Simulation summary

Compound	Space group	System	Method	Result	measured
HfU2	P6/mmm	without spin polarization	r²SCAN	calculated density 17.82 g/cc; cohesive energy (E_coh) 5.68 eV/atom; DOS(EF) 1.57 per eV per atom	-
MoHgLiO4	P-1	-	r²SCAN	calculated density 5.70 g/cc; energy above the lowest-energy combination of other phases 18 meV/atom	-
Au2BrCl	P4_2cm	-	r2SCAN+rVV10	calculated density 8.21 g/cc; energy above the lowest-energy combination of other phases 15 meV/atom; cohesive energy (E_coh) 2.81 eV/atom	-
Bi2Pd3K	P6/mmm	-	r²SCAN	calculated density 8.94 g/cc; cohesive energy (E_coh) 3.21 eV/atom; DOS(EF) 0.531 per eV per atom	-
MgKBr3	Pnma	-	r²SCAN	calculated density 3.51 g/cc; energy above the lowest-energy combination of other phases -8 meV/atom; cohesive energy (E_coh) 3.15 eV/atom	-
Cu3TlSe2	C2/m	-	r²SCAN	calculated density 7.78 g/cc; energy above the lowest-energy combination of other phases 20 meV/atom; cohesive energy (E_coh) 3.38 eV/atom	-
BeIr2Ca2	C2/c	-	r²SCAN	calculated density 8.22 g/cc; cohesive energy (E_coh) 4.88 eV/atom; DOS(EF) 0.43 per eV per atom	-
Ra2AgLiF6	Fm-3m	-	r2SCAN+rVV10	calculated density 7.48 g/cc; energy above the lowest-energy combination of other phases 82 meV/atom; cohesive energy (E_coh) 4.62 eV/atom	-
Rb2Tl2BaV2O8	R-3m	-	r2SCAN+rVV10	calculated density 5.78 g/cc; cohesive energy (E_coh) 5.10 eV/atom	-
V5Mg4O9	C2/m	-	r2SCAN+U	calculated density 4.68 g/cc; energy above the lowest-energy combination of other phases 14 meV/atom	-
NaAcPd4	F-43m	-	r²SCAN	calculated density 9.56 g/cc; cohesive energy (E_coh) 4.12 eV/atom; DOS(EF) 0.458 per eV per atom	-
Al10Ho3RbC10	P2_1/m	-	r²SCAN	calculated density 5.11 g/cc; energy above the lowest-energy combination of other phases 45 meV/atom	-
Ni2MnMgSb2	I-42d	-	r²SCAN	calculated density 6.88 g/cc; energy above the lowest-energy combination of other phases 13 meV/atom; cohesive energy (E_coh) 3.62 eV/atom; DOS(EF) 0.43 per eV per atom	-
Cu2TlS2	Pnma	-	r²SCAN	calculated density 7.07 g/cc; energy above the lowest-energy combination of other phases 47 meV/atom; cohesive energy (E_coh) 3.46 eV/atom; DOS(EF) 0.67 per eV per atom	-
InTlTm6	Fm-3m	-	r²SCAN	calculated density 10.26 g/cc; DOS(EF) 0.76 per eV per atom	-
BiPb2NaTe4	P1	-	r2SCAN+rVV10	calculated density 7.17 g/cc; cohesive energy (E_coh) 3.03 eV/atom	-
Na2Li3N15	C2/m	-	r²SCAN	calculated density 1.90 g/cc	-
Mg5Po3Te2	Cmc21	-	r2SCAN+rVV10	calculated density 4.69 g/cc; energy above the lowest-energy combination of other phases 17 meV/atom; cohesive energy (E_coh) 2.98 eV/atom	-
Ti3LiN	Pm-3m	-	GGA-PBE	calculated density 3.86 g/cc; energy above the lowest-energy combination of other phases 186 meV/atom; cohesive energy (E_coh) 5.15 eV/atom; DOS(EF) 0.71 per eV per atom	-
MnKH3	Pm-3m	-	r²SCAN	calculated density 2.61 g/cc; cohesive energy (E_coh) 2.40 eV/atom	-
Na2GaAlS4	Pc	-	GGA-PBE	calculated density 2.36 g/cc; energy above the lowest-energy combination of other phases -15 meV/atom; cohesive energy (E_coh) 3.65 eV/atom	-
MoHfSb4	Cm	-	r2SCAN+rVV10	calculated density 9.24 g/cc; cohesive energy (E_coh) 4.24 eV/atom; DOS(EF) 0.075 per eV per atom	-
BaP3	C2/m	-	r²SCAN	calculated density 3.82 g/cc; cohesive energy (E_coh) 3.89 eV/atom	-
MgCs2H4	Pnma	-	r2SCAN+rVV10	calculated density 2.86 g/cc; cohesive energy (E_coh) 2.13 eV/atom	-
V4FeZnB4	P4/m	-	r²SCAN	calculated density 6.38 g/cc; energy above the lowest-energy combination of other phases 163 meV/atom; cohesive energy (E_coh) 5.53 eV/atom; DOS(EF) 0.51 per eV per atom	-
anticotunnite Na2S	-	-	r²SCAN	calculated density 2.04 g/cc; energy above the lowest-energy combination of other phases 35 meV/atom; cohesive energy (E_coh) 2.94 eV/atom	Na2S (Fm-3m): density = 1.86 g/cm³ (printed as specific gravity), cohesive energy = 2.94 eV per atom (heats of formation)
chalcopyrite InAgSe2	-	-	r2SCAN+rVV10	calculated density 5.72 g/cc; energy above the lowest-energy combination of other phases -18 meV/atom; cohesive energy (E_coh) 3.30 eV/atom	density = 5.81 g/cm³ (chalcopyrite, X-ray), cohesive energy = 3.122 eV per atom (mass spectrometry)
CaHgO2	R-3m	-	r2SCAN+rVV10	calculated density 6.68 g/cc; energy above the lowest-energy combination of other phases -90 meV/atom; cohesive energy (E_coh) 4.12 eV/atom	-
Rb6As2Te7	P-1	-	r2SCAN+rVV10	calculated density 4.64 g/cc; energy above the lowest-energy combination of other phases 26 meV/atom; cohesive energy (E_coh) 2.73 eV/atom	-
Tl2Zr(BO3)2	P-3	-	r2SCAN+rVV10	calculated density 6.08 g/cc; energy above the lowest-energy combination of other phases 12 meV/atom; cohesive energy (E_coh) 6.14 eV/atom	-
SiCH2Br2	C222_1	-	r2SCAN+rVV10	calculated density 2.93 g/cc; energy above the lowest-energy combination of other phases -6 meV/atom; cohesive energy (E_coh) 3.90 eV/atom	-
Pt2NaTe	R-3m	-	r²SCAN	calculated density 9.64 g/cc; energy above the lowest-energy combination of other phases 298 meV/atom; DOS(EF) 0.49 per eV per atom	-